Simulation summary

Calculations on holes in C6H4CdN4S2 in P21/m with HSE06+SOC yield a thermopower S with 1e+18 carriers/cm³ at 600 K of 737 uV/K, a thermopower S with 1e+19 carriers/cm³ at 600 K of 539 uV/K, a thermopower S with 1e+20 carriers/cm³ at 600 K of 341 uV/K and a thermopower S with 1e+21 carriers/cm³ at 600 K of 148 uV/K.
Calculations on free holes in ordered In0.75Al0.25N in Cm with HSE06+SOC yield a thermopower S with 1e+18 carriers/cm³ at 600 K of 666 uV/K, a thermopower S with 1e+19 carriers/cm³ at 600 K of 469 uV/K, a thermopower S with 1e+20 carriers/cm³ at 600 K of 284 uV/K and a thermopower S with 1e+21 carriers/cm³ at 600 K of 152 uV/K.
With HSE06+SOC, we obtain for free holes in CaInNbO5 in C2/c a thermopower S with 1e+18 carriers/cm³ at 600 K of 780 uV/K, a thermopower S with 1e+19 carriers/cm³ at 600 K of 581 uV/K, a thermopower S with 1e+20 carriers/cm³ at 600 K of 382 uV/K and a thermopower S with 1e+21 carriers/cm³ at 600 K of 181 uV/K.
With r2SCAN+SOC, we obtain for free holes in CdInPS in R3m a thermopower S with 1e+18 carriers/cm³ at 600 K of 600 uV/K, a thermopower S with 1e+19 carriers/cm³ at 600 K of 404 uV/K, a thermopower S with 1e+20 carriers/cm³ at 600 K of 221 uV/K and a thermopower S with 1e+21 carriers/cm³ at 600 K of 86 uV/K.
Calculations on negative charge carriers (e⁻) in RbPt2Se3 in R-3m with HSE06+SOC yield a thermopower S with 1e+18 carriers/cm³ at 600 K of -570 uV/K, a thermopower S with 1e+19 carriers/cm³ at 600 K of -373 uV/K, a thermopower S with 1e+20 carriers/cm³ at 600 K of -187 uV/K and a thermopower S with 1e+21 carriers/cm³ at 600 K of -54 uV/K.
With HSE06+SOC, we obtain for negative charge carriers (e⁻) in wurtzite CdO in P63mc a thermopower S with 1e+18 carriers/cm³ at 600 K of -358 uV/K, a thermopower S with 1e+19 carriers/cm³ at 600 K of -175 uV/K and a thermopower S with 1e+20 carriers/cm³ at 600 K of -57 uV/K.
Calculations on negative charge carriers (e⁻) in Sr2CaMoO6 in Fm-3m with HSE06+SOC yield a thermopower S with 1e+18 carriers/cm³ at 600 K of -715 uV/K, a thermopower S with 1e+19 carriers/cm³ at 600 K of -517 uV/K, a thermopower S with 1e+20 carriers/cm³ at 600 K of -321 uV/K and a thermopower S with 1e+21 carriers/cm³ at 600 K of -143 uV/K.
Calculations on free holes in ordered InAs0.75P0.25 in P-43m with r2SCAN+SOC (remark: The undoped crystal's own electrons and holes change the coefficient by 10 μV/K or more up to 10¹⁸ per cm³ at 600 K and up to 10¹⁹ at 900 K, and the second set's often at heavier doping and lower temperature too. Those values, of which some even have their sign reversed, hang on the gap, and on giving electrons and holes the same relaxation time. r2SCAN usually makes a gap too narrow. HSE06 gives these bands a gap of 0.57 eV) yield a thermopower S with 1e+18 carriers/cm³ at 600 K of 136 uV/K, a thermopower S with 1e+19 carriers/cm³ at 600 K of 364 uV/K, a thermopower S with 1e+20 carriers/cm³ at 600 K of 196 uV/K and a thermopower S with 1e+21 carriers/cm³ at 600 K of 81 uV/K.
With r2SCAN+SOC, we obtain for free holes in NH4AgMoS4 in I-4 (remark: The undoped crystal's own electrons and holes change the coefficient by 10 μV/K or more up to 10¹⁸ per cm³ at 900 K, and the second set's often at heavier doping and lower temperature too. Those values hang on the gap, and on giving electrons and holes the same relaxation time. r2SCAN usually makes a gap too narrow. HSE06 gives these bands a gap of 2.02 eV) a thermopower S with 1e+18 carriers/cm³ at 600 K of 774 uV/K, a thermopower S with 1e+19 carriers/cm³ at 600 K of 575 uV/K, a thermopower S with 1e+20 carriers/cm³ at 600 K of 377 uV/K and a thermopower S with 1e+21 carriers/cm³ at 600 K of 178 uV/K.
With r2SCAN+SOC, we obtain for electrons in Cs2TeI6 in Fm-3m a thermopower S with 1e+18 carriers/cm³ at 600 K of -548 uV/K, a thermopower S with 1e+19 carriers/cm³ at 600 K of -351 uV/K, a thermopower S with 1e+20 carriers/cm³ at 600 K of -168 uV/K and a thermopower S with 1e+21 carriers/cm³ at 600 K of -38 uV/K.
Calculations on free holes in ZnIn2SeS3 in P2/m with r2SCAN+SOC yield a thermopower S with 1e+18 carriers/cm³ at 600 K of 623 uV/K, a thermopower S with 1e+19 carriers/cm³ at 600 K of 426 uV/K, a thermopower S with 1e+20 carriers/cm³ at 600 K of 240 uV/K and a thermopower S with 1e+21 carriers/cm³ at 600 K of 104 uV/K.
Calculations on free holes in LaYO2(O2) in Cm with HSE06+SOC yield a thermopower S with 1e+18 carriers/cm³ at 600 K of 809 uV/K, a thermopower S with 1e+19 carriers/cm³ at 600 K of 611 uV/K, a thermopower S with 1e+20 carriers/cm³ at 600 K of 413 uV/K and a thermopower S with 1e+21 carriers/cm³ at 600 K of 220 uV/K.
Calculations on free holes in BaAu2GeTe4 in I222 with r2SCAN+SOC (remark: The undoped crystal's own electrons and holes change the coefficient by 10 μV/K or more up to 10¹⁹ per cm³ at 300 K, up to 10²⁰ at 600 K and up to 10²⁰ at 900 K, and the second set's often at heavier doping and lower temperature too. Those values hang on the overlap, and on giving electrons and holes the same relaxation time. r2SCAN can close a real gap. HSE06 gives these bands a gap of 0.11 eV) yield a thermopower S with 1e+18 carriers/cm³ at 600 K of 10 uV/K, a thermopower S with 1e+19 carriers/cm³ at 600 K of 21 uV/K, a thermopower S with 1e+20 carriers/cm³ at 600 K of 85 uV/K and a thermopower S with 1e+21 carriers/cm³ at 600 K of 32 uV/K.
Calculations on free holes in Ta2PtSe7 in C2/m with HSE06+SOC yield a thermopower S with 1e+18 carriers/cm³ at 600 K of -13 uV/K, a thermopower S with 1e+19 carriers/cm³ at 600 K of -13 uV/K, a thermopower S with 1e+20 carriers/cm³ at 600 K of -10 uV/K and a thermopower S with 1e+21 carriers/cm³ at 600 K of 39 uV/K.
With r2SCAN+SOC, we obtain for holes in KPrS2 in R-3m a thermopower S with 1e+18 carriers/cm³ at 600 K of 669 uV/K, a thermopower S with 1e+19 carriers/cm³ at 600 K of 472 uV/K, a thermopower S with 1e+20 carriers/cm³ at 600 K of 286 uV/K and a thermopower S with 1e+21 carriers/cm³ at 600 K of 152 uV/K.
Calculations on free holes in Ba3CaPdO6 in R-3c with HSE06+SOC yield a thermopower S with 1e+18 carriers/cm³ at 600 K of 718 uV/K, a thermopower S with 1e+19 carriers/cm³ at 600 K of 520 uV/K, a thermopower S with 1e+20 carriers/cm³ at 600 K of 324 uV/K and a thermopower S with 1e+21 carriers/cm³ at 600 K of 146 uV/K.